[RPBE] W2Ga5(2 0 1) surface (P4/mbm, #127): adsorption energy of H by RPBE = -0.32 eV, adsorption energy of OH by RPBE = -0.58 eV, adsorption energy of H less that of OH by RPBE = 0.27 eV
[RPBE] BaTaO3 (Pm-3m, #221), slab: large: adsorption energy of H by RPBE = -1.45 eV
[RPBE] InHf3N2 (P63/mmc), (10-10) surface: adsorption energy of H by RPBE = -0.63 eV
[RPBE] Pb3SnTe4(1 1 0) surface (Pm-3m, #221): adsorption energy of H by RPBE = 1.27 eV